First-principles data

compound	symmetry	method	result
tetragonal CuAgZr2	P4mm, tetragonal	PBEsol	product of resistivity and electron mean free path, averaged over directions 11.64 10⁻¹⁶ Ω m²; ρλ perpendicular to the c-axis 10.89 10⁻¹⁶ Ω m²; c-axis resistivity–mean free path product 13.49 10⁻¹⁶ Ω m²; VRH Poisson's ratio 0.317; longitudinal wave velocity of the polycrystalline aggregate 4.890 km s⁻¹; transverse sound velocity vt of the polycrystalline aggregate 2.534 km s⁻¹
tetragonal RhTaNb2	P4/mmm, tetragonal	PBEsol	product of resistivity and electron mean free path, averaged over directions 8.303 10⁻¹⁶ Ω m²; ρλ perpendicular to the c-axis 7.656 10⁻¹⁶ Ω m²; c-axis resistivity–mean free path product 9.991 10⁻¹⁶ Ω m²; VRH Poisson's ratio 0.392
rhombohedral ZrYPSe	R3m, rhombohedral	PBEsol	product of resistivity and electron mean free path, averaged over directions 41.19 10⁻¹⁶ Ω m²; ρλ perpendicular to the c-axis 33.63 10⁻¹⁶ Ω m²; c-axis resistivity–mean free path product 74.76 10⁻¹⁶ Ω m²; VRH Poisson's ratio 0.268; longitudinal wave velocity of the polycrystalline aggregate 5.574 km s⁻¹; transverse sound velocity vt of the polycrystalline aggregate 3.138 km s⁻¹
LuTiN2	R-3m	PBEsol	product of resistivity and electron mean free path, averaged over directions 10.46 10⁻¹⁶ Ω m²; ρλ perpendicular to the c-axis 11.13 10⁻¹⁶ Ω m²; c-axis resistivity–mean free path product 9.342 10⁻¹⁶ Ω m²; VRH Poisson's ratio 0.203; longitudinal wave velocity of the polycrystalline aggregate 7.044 km s⁻¹; transverse sound velocity vt of the polycrystalline aggregate 4.302 km s⁻¹